DFT results

Within r2SCAN+U+rVV10, Cs₂SrMnCl₆ (space group Fm3̄m) is found to have a Vzz(Cs) of 0.00 ×10²¹ V/m², a Vzz(Sr) of 0.00 ×10²¹ V/m², a Vzz(Mn) of 0.00 ×10²¹ V/m², a Vzz(Cl) of 5.57 ×10²¹ V/m², a η of the EFG at Cl of 0.00 and a magnitude of e²qQ/h at the Cl site of 11.0 MHz.
Y₂PdCu₃Ge₄ (space group P4̄m2) was studied in r²SCAN, where its bulk modulus K equals 112 GPa.
Within r²SCAN, ScZrAs2 (space group I41/amd) is found to have an average Bader charge of Sc of 1.64 e, an average Bader charge of Zr of 1.73 e and an average Bader charge of As of -1.68 e.
the PtSn₂/GaN(0001̄) interface was studied in r2SCAN with HSE06 band edges (remark: this method failed its lab check), where its barrier height ΦBn equals 1.55 eV and its barrier height ΦBp equals 1.60 eV.
Within HSE06 + SOC, holes in ThGeO4 (space group I41/a) is found to have a thermopower S with 1e+18 carriers/cm³ at 600 K of 826 uV/K, a thermopower S with 1e+19 carriers/cm³ at 600 K of 627 uV/K, a thermopower S with 1e+20 carriers/cm³ at 600 K of 429 uV/K and a thermopower S with 1e+21 carriers/cm³ at 600 K of 235 uV/K.
Within r²SCAN, the (100) surface of NbRhP (space group Pnma) (top layer Nb, then Rh) is found to have a direction-averaged surface stress (tensile positive) of -1.4 N/m.
A neutral Cu-site vacancy in Sc₄Pt₃Cu (space group R3̄m) (Cu-rich limit) was studied in r²SCAN, where its unrelaxed defect formation energy equals 0.39 eV and its net magnetic moment change Δμ equals 0.0 μ_B.
Within r²SCAN, the (110) surface of AgAu₃Zn₂ (space group Cmmm) (top layer half a layer of Ag, then Au) is found to have an out-of-plane displacement of outer silver atoms (positive away from the slab centre) of -0.20 Å.
Within r2SCAN+U, perovskite europium manganite is found to have a net magnetization of 2.05 T and a spin polarization at the Fermi level of 100 %.
Ba₂CoB₂O₆ (space group R3̄m) (biaxially strained by +1.2% in the (0001) plane) was studied in SevenNet-0 (machine-learned potential), where its strain energy equals 2.964 meV atom⁻¹ and its ⟨σ∥⟩ (tension positive) equals 3.025 GPa.
Rb₂Pt₃S₄ (space group Fmmm) was studied in r2SCAN+rVV10 and r2SCAN, where its conduction-band Fröhlich electron–phonon coupling constant equals 1.95, its binding energy of the electron polaron equals 26 meV, its e⁻ polaron eff. mass equals 1.4 m₀, its hole polaron coupling constant (Froehlich alpha) equals 1.90, its E_bind of the hole polaron equals 25 meV and its polaron effective mass mp* (holes) equals 1.4 m₀.
Within r²SCAN, YRh₄B (space group P6/mmm) is found to have a per-atom electron population of the occupied Y(4d) states of 1.8, a band center ε_4d − EF of occupied Y states of -2.62 eV, a per-atom electron population of the occupied Rh(4d) states of 8.2, a band center ε_4d − EF of occupied Rh states of -2.73 eV, a per-atom electron population of the occupied B(2p) states of 2.3 and a band center ε_2p − EF of occupied B states of -4.61 eV.
Within SevenNet-l3i5 (machine-learned potential), Hf3NbCN3 (space group Pm-3m) is found to have a minimum optical phonon frequency ω_min at the Γ point (imaginary modes negative) of 109.9 cm⁻¹.
Within r²SCAN, Cd4Zn3S6Se (space group R3m) (at 3 GPa) is found to have a minimum optical phonon frequency ω_min at the Γ point (imaginary modes negative) of 21.74 cm⁻¹.
Ga₂Al₂N₃P (space group Cmm2) was studied in HSE, where its cell volume per atom equals 13 Å³/atom.
Within r²SCAN, β-magnesium silver antimonide (space group P4/nmm) is found to have a lightness in the CIE L*a*b* color space of 75, a color coordinate a* of 3, a yellowness (b*) of -6 and a CIELAB chroma of 7.